formula	space group	system	method	remark	result
non-crystalline 74.1HfO2–20.1ZrO2–5.8Nb2O5 (mol%)	-	-	r2SCAN+rVV10	a learned potential made the glass	harmonic phonon specific heat at 100 K 0.128 J/g·K; harmonic phonon specific heat at 150 K 0.193 J/g·K; harmonic phonon specific heat at 200 K 0.244 J/g·K; harmonic phonon specific heat at 250 K 0.282 J/g·K; harmonic phonon specific heat at room temperature 0.310 J/g·K; harmonic phonon specific heat at 400 K 0.346 J/g·K
Y2Zn5Sn	Cmcm	-	r²SCAN	-	Bader partial charge averaged over Y sites 1.65 e; Bader partial charge averaged over Zn sites -0.41 e; Bader partial charge averaged over Sn sites -1.26 e
Ag2CdSiSe4	I-42m	ε_[001] = +1%, uniaxial	LDA	-	strain energy E_s 0.224 meV atom⁻¹; σ (uniaxial, tension positive) 0.319 GPa
AuAsS	Pca21	-	HSE06	-	high-frequency dielectric constant 13.0; refractive index 3.61; optical birefringence 1.304; electronic zero-frequency reflectivity R(0) 0.320; electronic polarizability α_e 12.5 Å³ per formula unit
Ru5Si3 (010) (Pbam)/yttrium tantalate (001) (P2/c) junction	-	-	r2SCAN+rVV10	-	closest atomic contact across the interface 1.73 Å; interface dipole potential 0.02 eV
ZrGeTe4	Cmc21	-	r2SCAN+rVV10	-	√⟨u_a²⟩ of Te at 298 K 0.104 Å; √⟨u_b²⟩ of Te at 298 K 0.111 Å; root-mean-square displacement of tellurium along the c axis at 298 K 0.105 Å
Rh5GaSn2	Pbam	-	r²SCAN	-	absorptive part of the interband relative permittivity at 0.5 eV 62; absorptive part of the interband relative permittivity at 0.75 eV 44; absorptive part of the interband relative permittivity at 1 eV 40; absorptive part of the interband relative permittivity at 1.25 eV 38; absorptive part of the interband relative permittivity at 1.5 eV 35; absorptive part of the interband relative permittivity at 2 eV 26
YZrAu6	Pmm2	-	r²SCAN	-	elastic tensor component C11 213 GPa; elastic tensor component C12 96.1 GPa; elastic tensor component C13 98.9 GPa; elastic tensor component C22 161 GPa; elastic tensor component C23 117 GPa; elastic tensor component C33 219 GPa